Simulation summary

Within r2SCAN with HSE06 band edges, H at an interstitial site (H_i) in NaRhZrO4 (space group Imma) is found to have a zero phonon line (hole capture at charge 0) of 1.94 eV, a relaxation energy (hole capture at charge 0) of 1.32 eV, a mean phonon energy (hole capture at charge 0) of 33 meV, a lower bound on the Huang Rhys factor (hole capture at charge 0) of 39.8 and a classical barrier to nonradiative capture (hole capture at charge 0) of 0.07 eV.

BaMgPd2Zn2 (space group P-3m1) was studied in DFT (r2SCAN), where its plasma frequency equals 4.92 eV, its rms Fermi velocity equals 6.79 ×10⁵ m/s, its resistivity times mean free path equals 14.5 ×10⁻¹⁶ Ω m², its lowest plasma frequency equals 3.34 eV, its highest plasma frequency equals 5.54 eV and its resistivity times mean free path along best axis equals 11.9 ×10⁻¹⁶ Ω m².

ordered YAgSe0.5S1.5 (space group Cm) (absolute temperature 300 K) was studied in DFT (r2SCAN), where its lattice thermal conductivity (a) equals 1.6 W/(m K), its lattice thermal conductivity (b) equals 1.6 W/(m K) and its lattice thermal conductivity (c) equals 1.6 W/(m K).

Fe3Cu (space group Cmmm) was studied in DFT (r2SCAN), where its nearest neighbours (Cu–Cu) equals 2.46 Å and its nearest neighbours (Fe–Fe) equals 2.46 Å.

Rb2Ag2ThS4 (space group C2/m) was studied in DFT (r2SCAN), where its static permittivity equals 11.1.

Within r2SCAN+rVV10, amorphous Al63P30Si7 oxide (remark: a learned potential made the glass) is found to have a density of 2.87 g/cm³.

Within DFT (r2SCAN), Mg2In3Sn2 (space group P-1) is found to have a states at the Fermi level per eV per atom of its element (In 5s) of 0.14, a states at the Fermi level per eV per atom of its element (In 5p) of 0.34, a states at the Fermi level per eV per atom of its element (Sn 5s) of 0.089 and a states at the Fermi level per eV per atom of its element (Sn 5p) of 0.43.

Within DFT (r2SCAN), calcium fluoride (space group P-62m) is found to have a mean Bader charge (Ca) of 1.69 e and a mean Bader charge (F) of -0.84 e.

Within r2SCAN+rVV10 with HSE06 band edges, the CoPt (001) [P4/mmm]/yttrium tantalate (001) [P2/c] interface (remark: this method failed a lab check: a barrier's change between two metals on one substrate) is found to have an electron barrier of 1.37 eV and a hole barrier of 4.27 eV.

LaHfF7 (space group P21) was studied in DFT (r2SCAN), where its distance to the next valence band equals 0.00 eV.

Within DFT (r2SCAN), Mg2HfS3O (space group Cm) is found to have a mean distance from the Hf site to its 2 nearest neighbours of 2.113 Å.

Within DFT (r2SCAN), Ba2YbBiO6 (space group R-3) (remark: without LO-TO splitting) is found to have a top optical phonon of 676 cm-1.

PuPd (space group Pnma) was studied in BEEF-vdW, where its density of states within about 0.2 eV of the Fermi level equals 3.619 states/eV per atom, its spin polarisation near the Fermi level equals 90.01 % and its largest spin moment on one atom equals 5.422 μB.

Within r2SCAN with HSE06 band edges, a Sr vacancy (V_Sr) in SrLaInO4 (space group Pca21) is found to have a transition level above valence band (-1/-2) of 1.27 eV and a transition level below conduction band (-1/-2) of 3.04 eV.

AuO (space group C2/c) was studied in r2SCAN+SOC (remark: The undoped crystal's own electrons and holes change the coefficient by 10 μV/K or more up to 10²⁰ per cm³ at 300 K, up to 10²¹ at 600 K and up to 10²¹ at 900 K, and the second set's often at heavier doping and lower temperature too. Those values, of which some even have their sign reversed, hang on the overlap, and on giving electrons and holes the same relaxation time. r2SCAN can close a real gap. HSE06 gives these bands a gap of 0.08 eV), where its undoped conductivity over relaxation time (third, 300 K) equals 8.1 ×10¹⁸ per Ω m s, its undoped conductivity over relaxation time (third, 600 K) equals 9.7 ×10¹⁸ per Ω m s and its undoped conductivity over relaxation time (third, 900 K) equals 11 ×10¹⁸ per Ω m s.

Within DFT (r2SCAN), InNbO3 (space group R3m) is found to have a net moment of 0.00 μB/atom.

Within r2SCAN+rVV10 with HSE06 band edges, a F vacancy (V_F) in SrSb2F12 (space group P-1) (2i site, fractional coordinates 0.44, 0.79, 0.09, growth regime where this defect forms most readily) (remark: further charges may be stable) is found to have a formation energy with Fermi level at valence band top (charge +1) of -2.93 eV, a formation energy with Fermi level at valence band top (charge 0) of 2.19 eV and a formation energy with Fermi level at valence band top (charge -1) of 7.35 eV.

Within DD-RSH-CAM, O vacancy in double perovskite Ba2ScTaO6 (space group Fm-3m) (remark: further charges may be stable) is found to have a transition level above valence band (+2/+1) of 3.96 eV, a transition level below conduction band (+2/+1) of 1.88 eV, a transition level above valence band (+1/0) of 4.90 eV and a transition level below conduction band (+1/0) of 0.94 eV.

Within TM, Hf4TiAl3 (space group Fmmm) (+4.5% equibiaxial strain in (001), other strain components zero) is found to have a density of states within about 0.2 eV of the Fermi level of 1.084 states/eV per atom.

Within HSE12, a neutral Ti-on-Nb antisite in HfNbTi3C5 (space group R3m) (40-atom cell) is found to have a density of states within about 0.4 eV of the Fermi level of 0.128 states/eV per atom.

Y2NiRu (space group Amm2) was studied in DFT (r2SCAN), where its unscreened plasma energy of free electrons equals 2.38 eV, its least unscreened plasma energy over polarisations equals 2.17 eV, its lowest plasmon equals 9.59 eV, its sunlight absorbed by an opaque piece equals 41 %, its daylight through a 10 nm film equals 20 % and its width of hyperbolic range equals 0.00 eV.

Within r2SCAN+rVV10 with HSE06 band edges, a Pm-for-Ag substitution (Pm_Ag) in AgZnInTe3 (space group Cm) (under the most favorable growth conditions for the defect) (remark: further charges may be stable) is found to have a formation energy with Fermi level at valence band top (charge +2) of 1.51 eV, a formation energy with Fermi level at valence band top (charge +1) of 2.44 eV and a formation energy with Fermi level at valence band top (charge 0) of 3.05 eV.

Within DFT (r2SCAN), Ti4CrFe3 (space group P4/mmm) is found to have a mean Bader basin volume (Ti) of 9.8 Å³, a mean Bader basin volume (Cr) of 16.5 Å³ and a mean Bader basin volume (Fe) of 16.3 Å³.

Within DFT (r2SCAN), CrGa3 (space group I4/mmm) (on the lattice of CrAl3) is found to have a density of states within about 0.2 eV of the Fermi level of 0.313 states/eV per atom, a spin polarisation near the Fermi level of -7.29 % and a largest spin moment on one atom of 2.946 μB.

Within DFT (r2SCAN), RuNbO4 (space group I41md) (remark: may be too low, without LO-TO splitting) is found to have a highest phonon frequency of 798 cm-1.

Within DFT (r2SCAN), Co2VSe4 (space group C2/m) is found to have a volume of 17.6 Å³/atom.

Within DFT (r2SCAN), B1 lithium chloride is found to have a mean Bader charge (Li) of 0.91 e and a mean Bader charge (Cl) of -0.91 e.

Within DFT (r2SCAN), La6PtSn2 (space group P-62m) is found to have a calculated band gap with spin-orbit coupling of 0.00 eV.

Within DFT (r2SCAN), ZnHf3N2 (space group P63/mmc) is found to have a field gradient Vzz (Zn) of -10.4 ×10²¹ V/m², a field gradient's asymmetry (Zn) of 0.00, a quadrupole coupling size (Zn) of 30.6 MHz, a highest NQR line (Zn) of 9.19 MHz, a field gradient Vzz (N) of -0.24 ×10²¹ V/m² and a field gradient's asymmetry (N) of 0.00.

Ba3Pt3Ga8 (space group Immm) was studied in DFT (r2SCAN), where its interband ε2 (3 eV) equals 14 and its interband ε2 (5 eV) equals 6.2.

Ta2FeB2 (space group P4/mbm) was studied in DFT (r2SCAN), where its calculated band gap equals 0.00 eV.

Within DFT (r2SCAN), CuInAl4Se8 (space group C2) is found to have a rms displacement along one axis at 298 K (Cu) of 0.138 Å, a rms displacement along one axis at 298 K (In) of 0.109 Å, a rms displacement along one axis at 298 K (Al) of 0.103 Å and a rms displacement along one axis at 298 K (Se) of 0.105 Å.